Q: What does DFT-r2SCAN give for NbNi2 (space group Cmcm) (+1.6% biaxial strain in the (001) plane, other dimensions held)?
A: The lowest zone-center optical phonon frequency (negative if imaginary) is 72.02 1/cm.

Q: What does DFT-r2SCAN give for ZrCu2Cd (space group Fm-3m) (cell parameters taken from ZrCu2Ga)?
A: The lowest zone-center optical phonon frequency (negative if imaginary) is 158.3 1/cm.

Task: estimate the DFT-PBEsol result for CuHg2GaTe4 (space group Cm).
Answer: lowest zone-center optical phonon frequency (negative if imaginary) 18.93 1/cm

Task: estimate the DFT-r2SCAN result for AgZn3InO5 (space group P1).
Answer: lowest zone-center optical phonon frequency (negative if imaginary) 47.24 1/cm

Q: What does DFT-r2SCAN give for In5GaAs2Sb4 (space group C2)?
A: The lowest zone-center optical phonon frequency (negative if imaginary) is 43.54 1/cm.

Task: estimate the DFT-PBEsol result for Zr2CO (space group P4/mmm).
Answer: lowest zone-center optical phonon frequency (negative if imaginary) 188.0 1/cm

Q: What does DFT-PBEsol give for LaFeAl4Ge2 (space group R-3m)?
A: The lowest zone-center optical phonon frequency (negative if imaginary) is 88.77 1/cm.

Task: estimate the DFT-r2SCAN result for orthorhombic nickel germanide (space group Pnma) (biaxially strained by -0.8% in the (010) plane).
Answer: lowest zone-center optical phonon frequency (negative if imaginary) 103.2 1/cm

Q: What does PET-MAD-S 1.6 (machine-learned potential) give for Ba3SiCl2 (space group Immm)?
A: The lowest zone-center optical phonon frequency (negative if imaginary) is 55.17 1/cm.

Q: What does DFT-PBEsol give for MgBi2 (space group I4_122)?
A: The lowest zone-center optical phonon frequency (negative if imaginary) is 14.52 1/cm.

Q: What does SOGGA give for RuCo2Ga (space group Fm-3m) (on the lattice of FeCo2Ga)?
A: The lowest zone-center optical phonon frequency (negative if imaginary) is 220.4 1/cm.

Q: What does DFT-HSE06 give for Sr4ZnIn (space group P4/mmm)?
A: The lowest zone-center optical phonon frequency (negative if imaginary) is 34.49 1/cm.